Crystal & Symmetry & Case & Method & Remark & Result \\
\hline
InAlP2 & P-4m2, no. 115 & Sn_In center, defect formation energy minimized over growth conditions & r2SCAN with HSE06 band edges & further charges may be stable & defect formation energy E^f for a mid-gap Fermi level 0.15 eV \\
KBa2V2F11 & C2/m, no. 12 & - & r2SCAN+U & - & electron density-of-states effective mass 15 mₑ; N_C (300 K) 1.5e+21 cm⁻³; separation between the lowest conduction band and the next one of the same spin 1.23 eV; valence band DOS mass 50 mₑ; hole effective density of states (Nv) at 300 K 8.9e+21 cm⁻³; energy separation to the next valence band of the same spin 0.00 eV \\
PbHfS3 & Pnma & - & HSE06+D3 & - & E_f -1.33 eV/atom \\
V14MoAu & P4/mmm & - & r2SCAN & - & E_f -0.07 eV/atom \\
HfZrTiZn & P4mm, no. 99 & - & r2SCAN & - & reflection dip wavelength λ_dip 460 nm; reflectance R(λ_dip) 45 % \\
PtRh & R-3m, no. 166 & - & r2SCAN+SOC & - & DOS near E_F (about ±0.2 eV) 1.549 states/eV per atom; average Fermi velocity 4.127 10⁵ m/s; direction-averaged Drude plasma frequency 7.679 eV; bare in-plane plasma frequency ω_p,ab 7.668 eV; unscreened plasma frequency along c 7.700 eV; orientationally averaged ρλ figure of merit 4.200 10⁻¹⁶ Ω m² \\
Fe7Ti5O18 & P1, no. 1 & - & r2SCAN+U+rVV10 & - & maximum on-site magnetic moment 3.93 Bohr magnetons; saturation magnetic polarisation J_s 0.74 T; magnetic energy difference ΔE = E_other − E_FM (lowest-energy other order) -44 meV per magnetic atom \\
Sc12TiIn3 & P4/mmm, no. 123 & Al_In center (site 1 of 2), 1 in every 6 substituted & HSE06 & doubtful: it includes the strain energy of another functional's geometry & substitution energy E_sub 0.17 eV \\
Ti2Ta2Nb3 & C2/m, no. 12 & - & r2SCAN & - & 44 component of the elastic stiffness tensor in Voigt notation 43.6 GPa; 55 component of the elastic stiffness tensor in Voigt notation 28.7 GPa; 66 component of the elastic stiffness tensor in Voigt notation 10.4 GPa; 15 component of the elastic stiffness tensor in Voigt notation -0.9 GPa; 25 component of the elastic stiffness tensor in Voigt notation 2.9 GPa; 35 component of the elastic stiffness tensor in Voigt notation -2.0 GPa \\
tricalcium dinitride & Pbcn, no. 60 & - & r2SCAN & - & number of electrons in occupied 2p states per N atom 4.9; DOS-weighted average of E − E_VBM over occupied N 2p states -0.72 eV \\
Ba3Nb2HfO9 & P-3m1 & - & SevenNet-0 (machine-learned potential) & - & elastic stiffness c44 81.43 GPa; Poisson's ratio from the Hill-averaged bulk and shear moduli 0.296; aggregate compressional wave velocity V_P 6.022 km/s; transverse wave speed c_T in a polycrystalline solid 3.240 km/s; Debye temperature (elastic) 441.6 K \\
cubic SrTiO3(110) covered by monoclinic Pd5B2(100) & - & - & r2SCAN+rVV10 & - & shortest interatomic distance across the interface 1.35 angstrom; dipole potential step across the interface 0.90 eV \\
Au8In & I4/mmm, no. 139 & -0.75% [110] uniaxial strain & PET-OMat-S (machine-learned potential) & - & V/N 18.3 Å^3/atom \\
ZrAuZn2 & Cmcm & - & r2SCAN & - & L* value 79; CIELAB a* (+ red, − green) 0.00; CIELAB b* (+ yellow, − blue) 2; chroma in the CIE L*a*b* colour space 2 \\
BiZnO3 & R3, no. 146 & - & r2SCAN + SOC & The undoped crystal's own electrons and holes change the coefficient by 10 μV/K or more up to 10¹⁸ per cm³ at 600 K and up to 10¹⁹ at 900 K, and the second set's often at heavier doping and lower temperature too. Those values, of which some even have their sign reversed, hang on the gap, and on giving electrons and holes the same relaxation time. r2SCAN usually makes a gap too narrow. HSE06 gives these bands a gap of 1.46 eV & σ/τ (undoped, 600 K) 0.0042 ×10¹⁸ per Ω m s; σ/τ (undoped, 900 K) 0.095 ×10¹⁸ per Ω m s \\
cubic ytterbium sesquioxide & - & - & r2SCAN & - & number of electrons in occupied 5d states per Yb atom 1.2; DOS-weighted average of E − E_VBM over occupied Yb 5d states -3.09 eV; number of electrons in occupied 4f states per Yb atom 13.1; DOS-weighted average of E − E_VBM over occupied Yb 4f states -1.40 eV; number of electrons in occupied 2p states per O atom 4.9; DOS-weighted average of E − E_VBM over occupied O 2p states -2.54 eV \\
Ba3AlN3 & C2/m, no. 12 & - & r2SCAN & - & V/N 19.4 Å^3/atom \\
NbRh4Pt4 & I4/mmm, no. 139 & - & r2SCAN & - & 11 component of the elastic stiffness tensor in Voigt notation 472 GPa; 12 component of the elastic stiffness tensor in Voigt notation 141 GPa; 13 component of the elastic stiffness tensor in Voigt notation 212 GPa; 33 component of the elastic stiffness tensor in Voigt notation 402 GPa; 44 component of the elastic stiffness tensor in Voigt notation 164 GPa; 66 component of the elastic stiffness tensor in Voigt notation 101 GPa \\
Mg2VCl6 & C2/m & - & HSE06 & - & calculated minimum direct band gap 4.62 eV \\
K2CrHf2Se6 & C2/m, no. 12 & - & r2SCAN+rVV10 & - & calculated minimum direct band gap 0.39 eV; bandgap calculated with spin–orbit coupling (SOC) 0.37 eV \\
CsTl2NbF8 & P2/m, no. 10 & - & r2SCAN & - & energy offset between the first and second valence bands 0.68 eV \\
CsZn2PuBr8 & R-3, no. 148 & - & r2SCAN+U & - & EFG tensor eigenvalue V_zz for Cs 3.73 ×10²¹ V/m²; η of the EFG at Cs 0.05; magnitude of e²qQ/h at the Cs site 0.309 MHz; highest ν_NQR(Cs) 0.066 MHz; EFG tensor eigenvalue V_zz for Zn -4.26 ×10²¹ V/m²; η of the EFG at Zn 0.03 \\
Sr2AgZn & Amm2, no. 38 & - & BEEF-vdW & - & V/N 33.1 Å^3/atom \\
Pb(SCN)Cl & Pnma, no. 62 & - & r2SCAN & - & bulk modulus of elasticity 29.9 GPa \\